Computed values

Li5Sn (Cmcm, No. 63)
functional: r²SCAN
net magnetic moment: 0.9 μB per formula unit

LiSb3O4Cl2 (Amm2, No. 38)
functional: r²SCANh
net magnetic moment: 0.00 μB per formula unit

NiAsO4 (P3121, No. 152)
functional: r²SCAN+U
remark: the magnetic order is undecided
net magnetic moment: 3.0 μB per formula unit

MnTiN2 (Pna21)
functional: r²SCAN
net magnetic moment: 0.00 μB per formula unit